DFT results

cubic double perovskite TaScBa$_{2}$O$_{6}$ / AM05 / volume of the conventional unit cell 553.9 Å³ / number of atoms in the cell 40
Ta2Zn3Al3 in Pmmm / r²SCAN / unit-cell volume (Z = 1) 120.6 Å³
LuTiF6 in Fm-3m / r²SCAN / volume of the conventional unit cell (32 atoms) 552.0 Å³
hcp yttrium in P6$_{3}$/mmc / revTPSS / unit cell volume 64.58 Å³ / number of atoms in the cell 2
Zr2AlC MAX phase in P63/mmc / LDA / unit cell volume (8 atoms) 133.9 Å³
Bi$_{3}$Mg$_{2}$As in C2 / HSE06 / cell volume V 368.2 Å³ / number of formula units Z 2
CrMo$_{7}$N$_{8}$ in Pmm2 / MACE-MPA-0 (machine-learned potential) / unit-cell volume (Z = 1) 156.0 Å³ / volume per atom 9.750 Å³
ordered Hf$_{0.5}$Zr$_{0.5}$SiO$_{4}$ in I$\bar{4}$m2 / PBEsol / unit cell volume 260.1 Å³ / number of atoms in the cell 24 / volume per atom 10.84 Å³
TlPS$_{3}$ in Immm / PBEsol / unit cell volume 471.7 Å³ / number of atoms in the cell 20
Pb3Se4 in C2 / r2SCAN+rVV10 / volume of the conventional unit cell (28 atoms) 812.8 Å³
SrGaO in C2/m / r²SCAN / unit cell volume (144 atoms) 2727 Å³
SnAg$_{2}$Cu in I4/mmm / TM / conventional cell volume (Z = 2) 134.1 Å³
In3AlAs4 in R3m / WC / cell volume (hexagonal axes, 24 atoms) 654.0 Å³
Zn$_{4}$Pt$_{2}$Ni in R$\bar{3}$m / r²SCAN / unit-cell volume (hexagonal axes, 21 atoms) 307.9 Å³
ordered Si$_{1.5}$Ge$_{0.5}$C in P3m1 / PBE / cell volume V 78.72 Å³ / number of atoms in the cell 6
cuprite-type argentous oxide / PBEsol / volume of the conventional unit cell (6 atoms) 104.3 Å³
NiPd2Ag in P4/mmm / r²SCAN / cell volume V (Z = 1) 58.00 Å³ / volume per atom 14.50 Å³
MgPtPdAu in Pmmm / r²SCAN / unit-cell volume (4 atoms) 63.11 Å³
europium copper antimonide (EuCu<sub>2</sub>Sb<sub>2</sub>) in P4/nmm / r²SCAN / unit cell volume 218.3 Å³ / number of atoms in the cell 10
ordered Mg$_{0.2}$Cd$_{0.8}$Se$_{0.2}$Te$_{0.8}$ in R3m / PBEsol / unit cell volume (hexagonal axes, 30 atoms) 982.3 Å³
MnBAsO in Pmc2$_{1}$ / PBEsol / cell volume V (Z = 2) 105.2 Å³
Nb$_{4}$W$_{5}$ in C2/m / HSE06 / unit cell volume 298.2 Å³ / number of atoms in the cell 18 / volume per atom 16.56 Å³
MgK$_{2}$Si$_{4}$O$_{10}$ in P$\bar{1}$ / r²SCAN / cell volume (34 atoms) 484.8 Å³
tellurium-I / PBE+D3(BJ) / cell volume V (3 atoms) 96.22 Å³